First-principles data

We ran HSE06 with spin–orbit coupling on electrons in LiCaAlN2 (P21/c) and found that its Seebeck coefficient at 900 K (doping 1e+18 per cm³) is -705 μV/K, its Seebeck coefficient at 900 K (doping 1e+19 per cm³) is -507 μV/K, its Seebeck coefficient at 900 K (doping 1e+20 per cm³) is -310 μV/K and its Seebeck coefficient at 900 K (doping 1e+21 per cm³) is -127 μV/K. When holes in RuC4O4 (Ibam) is calculated with HSE06 with spin–orbit coupling, the Seebeck coefficient at 900 K (doping 1e+18 per cm³) is 757 μV/K, the Seebeck coefficient at 900 K (doping 1e+19 per cm³) is 558 μV/K, the Seebeck coefficient at 900 K (doping 1e+20 per cm³) is 360 μV/K and the Seebeck coefficient at 900 K (doping 1e+21 per cm³) is 158 μV/K. When p-type conduction in AgNbO3 (Cmcm) is calculated with r2SCAN with spin–orbit coupling (remark: The undoped crystal's own electrons and holes change the coefficient by 10 μV/K or more up to 10¹⁸ per cm³ at 900 K, and the second set's often at heavier doping and lower temperature too. Those values hang on the gap, and on giving electrons and holes the same relaxation time. r2SCAN usually makes a gap too narrow. HSE06 gives these bands a gap of 2.36 eV), the Seebeck coefficient at 900 K (doping 1e+18 per cm³) is 649 μV/K, the Seebeck coefficient at 900 K (doping 1e+19 per cm³) is 664 μV/K, the Seebeck coefficient at 900 K (doping 1e+20 per cm³) is 469 μV/K and the Seebeck coefficient at 900 K (doping 1e+21 per cm³) is 276 μV/K. We ran r2SCAN with spin–orbit coupling on mobile electrons in LiLaGe2 (Pnma) (remark: The undoped crystal's own electrons and holes change the coefficient by 10 μV/K or more up to 10²¹ per cm³ at 300 K, up to 10²¹ at 600 K and up to 10²¹ at 900 K, and the second set's often at heavier doping and lower temperature too. Those values, of which some even have their sign reversed, hang on the overlap, and on giving electrons and holes the same relaxation time. r2SCAN can close a real gap. HSE06 gives these bands no gap) and found that its Seebeck coefficient at 900 K (doping 1e+18 per cm³) is -5 μV/K, its Seebeck coefficient at 900 K (doping 1e+19 per cm³) is -5 μV/K, its Seebeck coefficient at 900 K (doping 1e+20 per cm³) is -6 μV/K and its Seebeck coefficient at 900 K (doping 1e+21 per cm³) is -17 μV/K. When holes in C9H9Br2CuN2 (C2/m) is calculated with r2SCAN with spin–orbit coupling (remark: The undoped crystal's own electrons and holes change the coefficient by 10 μV/K or more up to 10¹⁹ per cm³ at 300 K, up to 10²¹ at 600 K and up to 10²¹ at 900 K, and the second set's often at heavier doping and lower temperature too. Those values, of which some even have their sign reversed, hang on the gap, and on giving electrons and holes the same relaxation time. r2SCAN usually makes a gap too narrow. HSE06 gives these bands a gap of 1.19 eV; The holes are so heavy that they may hop rather than move in bands, which the calculation assumes), the Seebeck coefficient at 900 K (doping 1e+18 per cm³) is -112 μV/K, the Seebeck coefficient at 900 K (doping 1e+19 per cm³) is -110 μV/K, the Seebeck coefficient at 900 K (doping 1e+20 per cm³) is -89 μV/K and the Seebeck coefficient at 900 K (doping 1e+21 per cm³) is 102 μV/K. When p-type conduction in stannite Cu2ZnSiS4 is calculated with r2SCAN with spin–orbit coupling, the Seebeck coefficient at 900 K (doping 1e+18 per cm³) is 778 μV/K, the Seebeck coefficient at 900 K (doping 1e+19 per cm³) is 580 μV/K, the Seebeck coefficient at 900 K (doping 1e+20 per cm³) is 385 μV/K and the Seebeck coefficient at 900 K (doping 1e+21 per cm³) is 205 μV/K. When p-type conduction in Hf2ZrN4 (Cmcm) is calculated with r2SCAN with spin–orbit coupling (remark: The undoped crystal's own electrons and holes change the coefficient by 10 μV/K or more up to 10¹⁸ per cm³ at 300 K, up to 10¹⁹ at 600 K and up to 10²⁰ at 900 K, and the second set's often at heavier doping and lower temperature too. Those values, of which some even have their sign reversed, hang on the gap, and on giving electrons and holes the same relaxation time. r2SCAN usually makes a gap too narrow. HSE06 gives these bands a gap of 0.72 eV), the Seebeck coefficient at 900 K (doping 1e+18 per cm³) is -50 μV/K, the Seebeck coefficient at 900 K (doping 1e+19 per cm³) is -8 μV/K, the Seebeck coefficient at 900 K (doping 1e+20 per cm³) is 213 μV/K and the Seebeck coefficient at 900 K (doping 1e+21 per cm³) is 118 μV/K. We ran r2SCAN with spin–orbit coupling on p-type conduction in In4Te3 (Pnnm) (remark: The undoped crystal's own electrons and holes change the coefficient by 10 μV/K or more up to 10¹⁸ per cm³ at 600 K and up to 10¹⁹ at 900 K, and the second set's often at heavier doping and lower temperature too. Those values, of which some even have their sign reversed, hang on the gap, and on giving electrons and holes the same relaxation time. r2SCAN usually makes a gap too narrow. HSE06 gives these bands a gap of 0.44 eV) and found that its Seebeck coefficient at 900 K (doping 1e+18 per cm³) is -68 μV/K, its Seebeck coefficient at 900 K (doping 1e+19 per cm³) is 147 μV/K, its Seebeck coefficient at 900 K (doping 1e+20 per cm³) is 164 μV/K and its Seebeck coefficient at 900 K (doping 1e+21 per cm³) is 74 μV/K. We ran HSE06 with spin–orbit coupling on mobile electrons in PdSnS3 (C2/m) and found that its Seebeck coefficient at 900 K (doping 1e+18 per cm³) is -631 μV/K, its Seebeck coefficient at 900 K (doping 1e+19 per cm³) is -434 μV/K, its Seebeck coefficient at 900 K (doping 1e+20 per cm³) is -245 μV/K and its Seebeck coefficient at 900 K (doping 1e+21 per cm³) is -109 μV/K. We ran r2SCAN with spin–orbit coupling on electrons in MgZn2O3 (P-3m1) and found that its Seebeck coefficient at 900 K (doping 1e+18 per cm³) is -471 μV/K, its Seebeck coefficient at 900 K (doping 1e+19 per cm³) is -276 μV/K and its Seebeck coefficient at 900 K (doping 1e+20 per cm³) is -110 μV/K. When electrons in 4H-SnS2 (P63mc) is calculated with r2SCAN with spin–orbit coupling, the Seebeck coefficient at 900 K (doping 1e+18 per cm³) is -645 μV/K, the Seebeck coefficient at 900 K (doping 1e+19 per cm³) is -448 μV/K, the Seebeck coefficient at 900 K (doping 1e+20 per cm³) is -256 μV/K and the Seebeck coefficient at 900 K (doping 1e+21 per cm³) is -107 μV/K. When holes in Ag3NbSe2S2 (Cmm2) is calculated with r2SCAN with spin–orbit coupling, the Seebeck coefficient at 900 K (doping 1e+18 per cm³) is 726 μV/K, the Seebeck coefficient at 900 K (doping 1e+19 per cm³) is 528 μV/K, the Seebeck coefficient at 900 K (doping 1e+20 per cm³) is 333 μV/K and the Seebeck coefficient at 900 K (doping 1e+21 per cm³) is 149 μV/K. When electrons in SeS (C2) is calculated with HSE06 with spin–orbit coupling, the Seebeck coefficient at 900 K (doping 1e+18 per cm³) is -754 μV/K, the Seebeck coefficient at 900 K (doping 1e+19 per cm³) is -556 μV/K, the Seebeck coefficient at 900 K (doping 1e+20 per cm³) is -359 μV/K and the Seebeck coefficient at 900 K (doping 1e+21 per cm³) is -175 μV/K. We ran HSE06 with spin–orbit coupling on p-type conduction in BaLa2O4 (Fd-3m) and found that its Seebeck coefficient at 900 K (doping 1e+18 per cm³) is 835 μV/K, its Seebeck coefficient at 900 K (doping 1e+19 per cm³) is 636 μV/K, its Seebeck coefficient at 900 K (doping 1e+20 per cm³) is 438 μV/K and its Seebeck coefficient at 900 K (doping 1e+21 per cm³) is 241 μV/K. We ran HSE06 with spin–orbit coupling on holes in Sn3Se2S2 (C2/m) and found that its Seebeck coefficient at 900 K (doping 1e+18 per cm³) is 426 μV/K, its Seebeck coefficient at 900 K (doping 1e+19 per cm³) is 456 μV/K, its Seebeck coefficient at 900 K (doping 1e+20 per cm³) is 263 μV/K and its Seebeck coefficient at 900 K (doping 1e+21 per cm³) is 97 μV/K. We ran r2SCAN with spin–orbit coupling on mobile electrons in Mg2ZrO4 (C2/m) and found that its Seebeck coefficient at 900 K (doping 1e+18 per cm³) is -693 μV/K, its Seebeck coefficient at 900 K (doping 1e+19 per cm³) is -496 μV/K, its Seebeck coefficient at 900 K (doping 1e+20 per cm³) is -303 μV/K and its Seebeck coefficient at 900 K (doping 1e+21 per cm³) is -142 μV/K. We ran r2SCAN with spin–orbit coupling on mobile electrons in SrGeO3 (Pm-3m) (remark: The undoped crystal's own electrons and holes change the coefficient by 10 μV/K or more up to 10¹⁸ per cm³ at 900 K, and the second set's often at heavier doping and lower temperature too. Those values hang on the gap, and on giving electrons and holes the same relaxation time. r2SCAN usually makes a gap too narrow. HSE06 gives these bands a gap of 2.01 eV) and found that its Seebeck coefficient at 900 K (doping 1e+18 per cm³) is -406 μV/K, its Seebeck coefficient at 900 K (doping 1e+19 per cm³) is -231 μV/K and its Seebeck coefficient at 900 K (doping 1e+20 per cm³) is -83 μV/K. When electrons in NaCu2NbS4 (Ama2) is calculated with r2SCAN with spin–orbit coupling, the Seebeck coefficient at 900 K (doping 1e+18 per cm³) is -758 μV/K, the Seebeck coefficient at 900 K (doping 1e+19 per cm³) is -559 μV/K, the Seebeck coefficient at 900 K (doping 1e+20 per cm³) is -361 μV/K and the Seebeck coefficient at 900 K (doping 1e+21 per cm³) is -166 μV/K. We ran HSE06 with spin–orbit coupling on holes in GeRuSe (Pmn21) and found that its Seebeck coefficient at 900 K (doping 1e+18 per cm³) is 685 μV/K, its Seebeck coefficient at 900 K (doping 1e+19 per cm³) is 611 μV/K, its Seebeck coefficient at 900 K (doping 1e+20 per cm³) is 415 μV/K and its Seebeck coefficient at 900 K (doping 1e+21 per cm³) is 227 μV/K. When mobile electrons in layered perovskite Sr2TiO4 is calculated with r2SCAN with spin–orbit coupling, the Seebeck coefficient at 900 K (doping 1e+18 per cm³) is -640 μV/K, the Seebeck coefficient at 900 K (doping 1e+19 per cm³) is -441 μV/K, the Seebeck coefficient at 900 K (doping 1e+20 per cm³) is -243 μV/K and the Seebeck coefficient at 900 K (doping 1e+21 per cm³) is -64 μV/K. When p-type conduction in TlNdSe2 (R-3m) is calculated with r2SCAN with spin–orbit coupling, the Seebeck coefficient at 900 K (doping 1e+18 per cm³) is 486 μV/K, the Seebeck coefficient at 900 K (doping 1e+19 per cm³) is 292 μV/K and the Seebeck coefficient at 900 K (doping 1e+20 per cm³) is 128 μV/K. We ran r2SCAN with spin–orbit coupling on p-type conduction in Zr2Ni2AlBi (I-42d) (remark: The undoped crystal's own electrons and holes change the coefficient by 10 μV/K or more up to 10¹⁹ per cm³ at 600 K and up to 10²⁰ at 900 K, and the second set's often at heavier doping and lower temperature too. Those values, of which some even have their sign reversed, hang on the gap, and on giving electrons and holes the same relaxation time. HSE06 gives these bands a gap of 0.68 eV) and found that its Seebeck coefficient at 900 K (doping 1e+18 per cm³) is -301 μV/K, its Seebeck coefficient at 900 K (doping 1e+19 per cm³) is -157 μV/K, its Seebeck coefficient at 900 K (doping 1e+20 per cm³) is 383 μV/K and its Seebeck coefficient at 900 K (doping 1e+21 per cm³) is 242 μV/K. When electrons in B2AsP (I-42d) is calculated with HSE06 with spin–orbit coupling, the Seebeck coefficient at 900 K (doping 1e+18 per cm³) is -658 μV/K, the Seebeck coefficient at 900 K (doping 1e+19 per cm³) is -461 μV/K, the Seebeck coefficient at 900 K (doping 1e+20 per cm³) is -269 μV/K and the Seebeck coefficient at 900 K (doping 1e+21 per cm³) is -112 μV/K. We ran r2SCAN with spin–orbit coupling on p-type conduction in Pd2P2O7 (C2/c) (remark: The undoped crystal's own electrons and holes change the coefficient by 10 μV/K or more up to 10¹⁹ per cm³ at 900 K, and the second set's often at heavier doping and lower temperature too. Those values, of which some even have their sign reversed, hang on the gap, and on giving electrons and holes the same relaxation time. r2SCAN usually makes a gap too narrow. HSE06 gives these bands a gap of 2.85 eV; The holes are so heavy that they may hop rather than move in bands, which the calculation assumes) and found that its Seebeck coefficient at 900 K (doping 1e+18 per cm³) is -527 μV/K, its Seebeck coefficient at 900 K (doping 1e+19 per cm³) is 380 μV/K, its Seebeck coefficient at 900 K (doping 1e+20 per cm³) is 445 μV/K and its Seebeck coefficient at 900 K (doping 1e+21 per cm³) is 248 μV/K. We ran HSE06 with spin–orbit coupling on mobile electrons in Y2Mo4O15 (P21/c) and found that its Seebeck coefficient at 900 K (doping 1e+18 per cm³) is -740 μV/K, its Seebeck coefficient at 900 K (doping 1e+19 per cm³) is -542 μV/K, its Seebeck coefficient at 900 K (doping 1e+20 per cm³) is -344 μV/K and its Seebeck coefficient at 900 K (doping 1e+21 per cm³) is -148 μV/K. We ran r2SCAN with spin–orbit coupling on p-type conduction in LaGaF6 (Fm-3m) (remark: The holes are so heavy that they may hop rather than move in bands, which the calculation assumes) and found that its Seebeck coefficient at 900 K (doping 1e+18 per cm³) is 933 μV/K, its Seebeck coefficient at 900 K (doping 1e+19 per cm³) is 735 μV/K, its Seebeck coefficient at 900 K (doping 1e+20 per cm³) is 536 μV/K and its Seebeck coefficient at 900 K (doping 1e+21 per cm³) is 338 μV/K. When p-type conduction in Sb2AsS2 (C2/m) is calculated with HSE06 with spin–orbit coupling, the Seebeck coefficient at 900 K (doping 1e+18 per cm³) is 129 μV/K, the Seebeck coefficient at 900 K (doping 1e+19 per cm³) is 302 μV/K and the Seebeck coefficient at 900 K (doping 1e+20 per cm³) is 148 μV/K. When holes in Rb2AgNbS4 (Fddd) is calculated with HSE06 with spin–orbit coupling, the Seebeck coefficient at 900 K (doping 1e+18 per cm³) is 775 μV/K, the Seebeck coefficient at 900 K (doping 1e+19 per cm³) is 576 μV/K, the Seebeck coefficient at 900 K (doping 1e+20 per cm³) is 379 μV/K and the Seebeck coefficient at 900 K (doping 1e+21 per cm³) is 188 μV/K. When p-type conduction in hexagonal GeSb2Te4 is calculated with r2SCAN with spin–orbit coupling (remark: The undoped crystal's own electrons and holes change the coefficient by 10 μV/K or more up to 10¹⁸ per cm³ at 300 K, up to 10¹⁹ at 600 K and up to 10²⁰ at 900 K, and the second set's often at heavier doping and lower temperature too. Those values hang on the gap, and on giving electrons and holes the same relaxation time. r2SCAN usually makes a gap too narrow. HSE06 gives these bands a gap of 0.21 eV), the Seebeck coefficient at 900 K (doping 1e+18 per cm³) is 51 μV/K, the Seebeck coefficient at 900 K (doping 1e+19 per cm³) is 100 μV/K, the Seebeck coefficient at 900 K (doping 1e+20 per cm³) is 209 μV/K and the Seebeck coefficient at 900 K (doping 1e+21 per cm³) is 93 μV/K. We ran HSE06 with spin–orbit coupling on p-type conduction in ordered Ga0.875Al0.125As (F-43m) and found that its Seebeck coefficient at 900 K (doping 1e+18 per cm³) is 625 μV/K, its Seebeck coefficient at 900 K (doping 1e+19 per cm³) is 428 μV/K, its Seebeck coefficient at 900 K (doping 1e+20 per cm³) is 243 μV/K and its Seebeck coefficient at 900 K (doping 1e+21 per cm³) is 103 μV/K. We ran HSE06 with spin–orbit coupling on mobile electrons in kravtsovite (PdAg2S) and found that its Seebeck coefficient at 900 K (doping 1e+18 per cm³) is 0 μV/K, its Seebeck coefficient at 900 K (doping 1e+19 per cm³) is 0 μV/K, its Seebeck coefficient at 900 K (doping 1e+20 per cm³) is -2 μV/K and its Seebeck coefficient at 900 K (doping 1e+21 per cm³) is -27 μV/K. When holes in BaPtTeO6 (P312) is calculated with HSE06 with spin–orbit coupling (remark: The holes are so heavy that they may hop rather than move in bands, which the calculation assumes), the Seebeck coefficient at 900 K (doping 1e+18 per cm³) is 823 μV/K, the Seebeck coefficient at 900 K (doping 1e+19 per cm³) is 625 μV/K, the Seebeck coefficient at 900 K (doping 1e+20 per cm³) is 427 μV/K and the Seebeck coefficient at 900 K (doping 1e+21 per cm³) is 229 μV/K.